Calculated properties

tetragonal Y$_3$ZnAlIn (I4/mmm) by SG4 -> cell volume V 563.0 Å³, number of formula units Z 4, volume per atom 23.46 Å³
hexagonal RuCrCN (P6$_3$mc) by r2SCAN+rVV10 -> volume of the unit cell (8 atoms) 72.89 Å³, volume per atom 9.111 Å³
hexagonal SrCuAs (P6$_3$/mmc) by DFT-HSE06 -> unit cell volume 135.4 Å³, number of formula units Z 2, volume per atom 22.56 Å³
monoclinic TiCl$_4$ (P2$_1$/c) by DFT-PBE -> volume of the conventional unit cell (Z = 4) 829.8 Å³, volume per atom 41.49 Å³
triclinic Y$_8$Al$_7$VO$_{24}$ (P$\bar{1}$) by r2SCAN0 -> unit cell volume 406.0 Å³, number of formula units Z 1
trigonal Hf$_3$Sn$_2$SSe$_9$ (P3m1) by r2SCAN+rVV10+SOC -> cell volume (15 atoms) 381.1 Å³
hexagonal IrRh (P$\bar{6}$m2) by DFT (LDA) -> unit cell volume (Z = 1) 27.18 Å³
SiSn (Fm-3m) by CHGNet 0.3.0 (machine-learned potential) -> unit cell volume 193.0 Å³, number of formula units Z 4, volume per atom 24.12 Å³
BaPdAu (P63/mmc) by r2SCAN+rVV10 -> unit-cell volume (6 atoms) 159.5 Å³
orthorhombic In$_2$Ga$_2$P$_3$As (Pmm2) by DFT-PBEsol -> unit cell volume 186.2 Å³, number of formula units Z 1
tetragonal La$_2$AgPbSb$_4$ (P$\bar{4}$m2) by DFT (LDA) -> unit cell volume 217.8 Å³, number of formula units Z 1, volume per atom 27.22 Å³
triclinic In$_2$LuAlSe$_4$S$_2$ (P1) by DFT-r2SCAN -> unit cell volume (Z = 1) 235.6 Å³